| Formula | Space group | System | Theory | Remark | Result |
|---|---|---|---|---|---|
| monoclinic ZrO2 | - | substitutional La impurity at the Zr site next to a substitutional Ti impurity at the Zr site | DFT (r2SCAN) | the host may rearrange around La_Zr–Ti_Zr(+1) | charge-state transition level (+/0) referenced to the VBM -0.28 eV |
| brownmillerite Ca2Al2O5 | - | substitutional Pr impurity at the Ca site, in the growth that favours it most | r2SCAN with HSE06 band edges | - | formation energy ΔEf with the Fermi level at the center of the bandgap -0.41 eV |
| trigonal LuScH2Br4 | P-3m1 | 2 + 2 superlattice | HSE06+BSE | doubtful | lowest direct exciton binding energy 0.608 eV; first bright exciton energy EX 3.130 eV; n_BSE(589 nm) 2.387 |
| Mg0.75Zn0.25Se | P63mc | random alloy | r2SCAN+rVV10 | - | mean Mg–Se NN distance 2.56 Å; mean Zn–Se NN distance 2.47 Å |
| rhombohedral PaHSeCl | R3m | - | r2SCAN+rVV10 | - | ε2 at 0.5 eV excluding the intraband (Drude) term 6.7; ε2 at 0.75 eV excluding the intraband (Drude) term 3.4; ε2 at 1 eV excluding the intraband (Drude) term 1.9; ε2 at 1.25 eV excluding the intraband (Drude) term 1.6; ε2 at 1.5 eV excluding the intraband (Drude) term 1.1; ε2 at 2 eV excluding the intraband (Drude) term 0.13 |
| tetragonal SrMgSbF | P4/nmm | small hole polaron | DFT (r2SCAN) | no self-trapped carrier was found | trapping energy E_trap 0.00 eV |
| orthorhombic Zr5Al2Te2 | Cmce | - | DFT (r2SCAN) | - | ε2 at 0.5 eV excluding the intraband (Drude) term 66; ε2 at 0.75 eV excluding the intraband (Drude) term 44; ε2 at 1 eV excluding the intraband (Drude) term 32; ε2 at 1.25 eV excluding the intraband (Drude) term 25; ε2 at 1.5 eV excluding the intraband (Drude) term 21; ε2 at 2 eV excluding the intraband (Drude) term 16 |
| monoclinic HgZn2Se3 | Cc | - | r2SCAN+rVV10 | - | elastic stiffness constant C46 -8.7 GPa |
| monoclinic SnSi2S6 | C2/c | - | r2SCAN shifted to the HSE06 gap | - | refractive index extrapolated to infinite wavelength 2.33; optical permittivity ε_opt 5.41; n at 589 nm 2.46; optical anisotropy Δn in the long-wavelength limit 0.116; birefringence (λ = 589 nm) 0.149; V-number 12 |
| rhombohedral Pd4In3 | R-3 | - | DFT (r2SCAN) | - | unit-cell parameter a 12.19 Å; lattice constant c 5.596 Å |
| NbPt3 | I4/mmm | - | MACE-MPA-0 (machine-learned potential) | - | lowest Γ-point phonon frequency excluding acoustic modes (imaginary reported as negative) 97.49 1/cm |
| cubic CsSnBr3 | - | - | DFT (r2SCAN) | - | bulk modulus 22 GPa |